Calculated properties

With DFT (r2SCAN), we obtain for Sr2Ni3GaGe4 in P-4m2 a permittivity at 633 nm (ε1) of -4.5 and a permittivity at 633 nm (ε2) of 15.

Calculations on tetragonal holmium tetraboride in #127 with DFT (r2SCAN) yield a permittivity at 633 nm (ε1) of 0.67 and a permittivity at 633 nm (ε2) of 7.5.

With DFT (r2SCAN), we obtain for tetragonal Mg2Rh2Zn in #127 a permittivity at 633 nm (ε1) of -1.8 and a permittivity at 633 nm (ε2) of 16.

With DFT (r2SCAN), we obtain for orthorhombic Li6Sr3Pb5 in #71 a permittivity at 633 nm (ε1) of 5.2 and a permittivity at 633 nm (ε2) of 16.

Calculations on orthorhombic Ca6Si2Sb in #71 with DFT (r2SCAN) yield a permittivity at 633 nm (ε1) of 6.1 and a permittivity at 633 nm (ε2) of 11.

With DFT (r2SCAN), we obtain for hexagonal CaNb6Sn6 in #191 a permittivity at 633 nm (ε1) of 1.8 and a permittivity at 633 nm (ε2) of 19.

Calculations on monoclinic NiAuBi3 in #12 with DFT (r2SCAN) yield a permittivity at 633 nm (ε1) of -4.2 and a permittivity at 633 nm (ε2) of 30.

With DFT (r2SCAN), we obtain for orthorhombic YNiAl4 in #51 a permittivity at 633 nm (ε1) of -1.2 and a permittivity at 633 nm (ε2) of 33.

With DFT (r2SCAN), we obtain for YRuZn in Pnma a permittivity at 633 nm (ε1) of -4.2 and a permittivity at 633 nm (ε2) of 28.

Calculations on tetragonal YCuP2 in #129 with DFT (r2SCAN) yield a permittivity at 633 nm (ε1) of 3.3 and a permittivity at 633 nm (ε2) of 11.

Calculations on Cu3Ga7 in Im-3m with DFT (r2SCAN) yield a permittivity at 633 nm (ε1) of -25 and a permittivity at 633 nm (ε2) of 26.

With DFT (r2SCAN), we obtain for hexagonal ScHfPt4In2 in #187 a permittivity at 633 nm (ε1) of 1.7 and a permittivity at 633 nm (ε2) of 11.